Crystal & Symmetry & Theory & Result & expt. \\
\hline
Sr2PaCmO6 & P21/c & HSE06 & calculated minimum direct band gap 4.67 eV & - \\
NaCaYCdF8 & I-4m2, no. 119 & HSE06 & calculated minimum direct band gap 7.54 eV & - \\
KTeO2F & Cm, no. 8 & HSE06 & calculated minimum direct band gap 4.19 eV & - \\
Hg3Ge3Si5O17 & P1, no. 1 & HSE06 & calculated minimum direct band gap 3.27 eV & - \\
Zn2GaSbSe2 & P3m1, no. 156 & HSE06 & calculated minimum direct band gap 0.84 eV & - \\
Rb2GeBr6 & Fm-3m, no. 225 & HSEsol & calculated minimum direct band gap 1.79 eV; density 4.21 g cm⁻³ & - \\
CuGeI3 & P-3m1, no. 164 & HSE06 & calculated minimum direct band gap 2.33 eV & - \\
CaCoSi2O6 & C2/c & r²SCAN+U & calculated minimum direct band gap 3.66 eV & - \\
ilmenite CdSnO3 & R-3, no. 148 & HSE06 & calculated minimum direct band gap 2.92 eV & band gap = 3.07 eV (ilmenite) \\
Ba3SrI4F4 & P4mm, no. 99 & r2SCAN & calculated minimum direct band gap 4.49 eV & - \\
CaGeP2S6 & Pc, no. 7 & HSE06 & calculated minimum direct band gap 3.13 eV & - \\
BeGaAsTe & Pca2_1, no. 29 & HSE06 & calculated minimum direct band gap 2.28 eV & - \\
BaTiF6 & R-3m, no. 166 & HSE06 & calculated minimum direct band gap 6.84 eV & - \\
LiCuAl2S4 & I-4, no. 82 & PBE & calculated minimum direct band gap 2.40 eV & - \\
Th2N2Te & I4/mmm, no. 139 & HSE06 & calculated minimum direct band gap 2.40 eV; density 9.38 g cm⁻³ & density = 9.44 g/cm³ ((Na0.25Bi0.75)2O2Cl type, X-ray density) \\
Tl3SrCl5 & Cm, no. 8 & HSE06 & calculated minimum direct band gap 3.95 eV & - \\